Q: What does r2SCAN+rVV10 with HSE06 band edges give for S vacancy in Rb2SrThS4 in P2/m (site 2m at 0.26 0 0.7) (remark: further charges may be stable)?
A: The transition level above valence band (+2/+1) is 1.85 eV, the transition level below conduction band (+2/+1) is 1.35 eV, the transition level above valence band (+1/0) is 3.11 eV and the transition level below conduction band (+1/0) is 0.09 eV.

Q: What does HSE06 give for a substitutional Be impurity at the B site adjacent to a substitutional O impurity at the N site in c-boron nitride (remark: at or just beyond a band edge in HSE06)?
A: The transition level above valence band (0/-2) is 6.03 eV and the transition level below conduction band (0/-2) is -0.23 eV.

Q: What does HSE06 give for interstitial Cu in silicon?
A: The transition level above valence band (+1/0) is 1.12 eV and the transition level below conduction band (+1/0) is 0.03 eV.
As measured, Si (Fd-3m) has a defect level below the conduction band of 0.15 eV (for Cu, donor, interstitial Cu).

Q: What does DD-RSH-CAM give for a substitutional Mo impurity at the vanadium site in yttrium orthovanadate in Cmcm (remark: further charges may be stable)?
A: The transition level above valence band (+1/0) is 5.10 eV, the transition level below conduction band (+1/0) is 1.70 eV, the transition level above valence band (0/-1) is 6.34 eV and the transition level below conduction band (0/-1) is 0.47 eV.

Q: What does HSE06 give for a substitutional La impurity at the Ca site adjacent to a native F interstitial in calcium fluoride in Fm-3m (remark: the host may rearrange around La_Ca–F_i(-1); the host may rearrange around La_Ca–F_i(-2))?
A: The transition level above valence band (-1/-2) is 9.37 eV and the transition level below conduction band (-1/-2) is 0.08 eV.

Q: What does HSE06 give for Y on Zr's site in ZrSiO4 in I41/amd?
A: The transition level above valence band (+1/0) is 0.04 eV, the transition level below conduction band (+1/0) is 6.41 eV, the transition level above valence band (0/-1) is 0.29 eV and the transition level below conduction band (0/-1) is 6.17 eV.

Q: What does DD-RSH-CAM give for a Sr vacancy in Sr3B6O11F2 in P21 (site 2a at 0.44 0.64 0.47)?
A: The transition level above valence band (+2/+1) is 0.96 eV, the transition level below conduction band (+2/+1) is 8.86 eV, the transition level above valence band (-1/-2) is 3.14 eV and the transition level below conduction band (-1/-2) is 6.69 eV.

Q: What does HSE06 give for an In-on-Ag antisite defect in ordered AgInTe1.5S0.5 in C2 (remark: further charges may be stable)?
A: The transition level above valence band (+2/0) is 0.91 eV and the transition level below conduction band (+2/0) is 0.15 eV.